HSE06 predicts that Mg substituting for In in InAlB2P4 (space group Pmm2) (1 in 4) has a calculated gap between the highest occupied and lowest unoccupied levels of 0.000 eV.
PBEsol gives Al2GaIn3Sb6 (space group Pmm2) a calculated gap between the highest occupied and lowest unoccupied levels of 0.186 eV.